Computed values

Within r2SCAN meta-GGA, tetragonal La2IrIn8 (No. 123) is found to have a wavelength of the reflectance dip of 720 nm and a dip reflectivity R_dip of 62 %.
orthorhombic PbAl2Se2S2 (No. 66) was studied in r2SCAN+rVV10, where its energy above the convex hull equals 17 meV/atom, its E_coh equals 4.18 eV atom⁻¹, its calculated density equals 4.67 g/cm³ and its E_form (SOC) equals -0.980 eV atom⁻¹.
Within HSE06 hybrid DFT, cubic Li2Zn3F8 (No. 212) is found to have a computed minimum vertical gap between the valence and conduction bands of 7.11 eV.
Within HSE06 hybrid DFT, trigonal SrZn2As2 (No. 164) is found to have a BTE-calculated a-axis lattice thermal conductivity κ_L at T = 300 K at the HSE06 level of 5.10 W m-1 K-1, a κ_L along b at 300 K (BTE, HSE06) of 5.10 W m-1 K-1, a phonon thermal conductivity along c at 300 K from Boltzmann transport calculations with the HSE06 hybrid functional of 3.32 W m-1 K-1, a mean free path above which phonons carry half of the heat at 300 K (Boltzmann transport, HSE06) of 40.5 nm, an average isotopically pure lattice thermal conductivity at 300 K (BTE, HSE06) of 4.55 W m-1 K-1 and a four-phonon scattering fraction for heat-carrying phonons at 300 K (BTE, HSE06) of 6.5 %.